DFT results

BaAu2GeS4 (001) surface (space group #20), outermost layer half a layer of Ba, subsurface S, from the bulk band edges by HSE06 → surface electron affinity χ 2.4 eV